First-principles data

Calculations on C30H30O4 (space group P-1) with r²SCAN+rVV10 yield a hull distance of 169 meV per atom, an atomization energy per atom of 5.03 eV/atom and a calculated density of 1.36 g cm⁻³.
Calculations on NaInS2 (space group #5) with TASK yield a m_e* of 0.33 m0.
Calculations on Zr3NbCN3 (space group #38) with WC yield a calculated band-gap energy of 0.0 eV.
Calculations on Mg5Ag (space group #123) with r2SCAN yield an Ag 4d projected DOS at the Fermi level (states/eV per Ag atom) of 0.029.
Calculations on a vacancy–Sr defect pair (VO–SrHf) in HfO2 (space group #29) with PBE0 (remark: the host may rearrange around Sr_Hf–v_O(+2)) yield a complex binding energy ((Sr_Hf-V_O)^{••} formed from Sr_Hf^{×} + V_O^{••}, > 0 is attractive) of 0.93 eV.
Calculations on BaSnS2 (space group #14) with r²SCAN+rVV10 yield a splitting of the top two valence bands of 0.05 eV.
With r²SCAN+rVV10, we obtain for RbNa2InBr4 (space group P2/m) an In quadrupolar coupling magnitude of 33.2 MHz and a highest In NQR frequency of 5.52 MHz.
With r2SCAN, we obtain for La4NS3Cl3 (space group #186) an average volume per atom of 25 Å^3/atom.